Calculated properties

* Zr-Fe-Zn compound ZrFe3Zn9 in C2/m, No. 12: DFT-r2SCAN volume 14 Å³/atom
* ordered Sc0.75Al0.25N in Pm-3m, No. 221, at 10 GPa: DFT-r2SCAN volume 10 Å³/atom